At the r²SCAN with spin–orbit coupling level, free carriers (electrons) in Rb2CuCl3 in Pnma shows a thermoelectric power at 900 K and a carrier density of 1e+18 cm⁻³ of -533 μV/K, a thermoelectric power at 900 K and a carrier density of 1e+19 cm⁻³ of -336 μV/K and a thermoelectric power at 900 K and a carrier density of 1e+20 cm⁻³ of -154 μV/K.
According to r²SCAN with HSE06 band edges, an interstitial hydrogen atom (H_i) in ordered PbZr0.75Ti0.25O3 in P1 has a (1+/1-) CTL above the VBM of 3.15 eV and a (1+/1-) CTL below the CBM of 0.82 eV.
At the r²SCAN level, NaTbP4O12 in P2_1/c shows a P–O nearest-neighbor distance of 1.48 Å, a Tb–O nearest-neighbor distance of 2.31 Å and a Na–O nearest-neighbor distance of 2.35 Å.
According to TPSS, Ir3NiCu2 in P4mm has an electronic DOS in a window of about ±0.2 eV centered on the Fermi energy of 0.960 states/eV per atom.
According to r²SCAN, Hf3CuN in Cmcm has a shear modulus of elasticity of 93 GPa and a Young's modulus (Y) of 236 GPa.
According to r²SCAN, Ag2Zn4Ga5 in C2/m has a resistivity–mean free path product along the worst axis of 21.1 ×10⁻¹⁶ Ω m².
According to r²SCAN with HSE06 band edges, BaZr(BO3)2 in R-3 has a depth of the n-type pinning level below EC of 1.01 eV.
At the r²SCAN level, La2RuCuN in P4/mmm (remark: metallic, and in good metals electrons carry most of the heat) shows a K/μ of 2.48, a longitudinal sound velocity of 4.69 km s⁻¹, a transverse sound velocity of 2.40 km s⁻¹, an average acoustic velocity of 2.69 km s⁻¹, a Debye characteristic temperature of 291 K and a minimum phonon thermal conductivity of 0.70 W/m·K.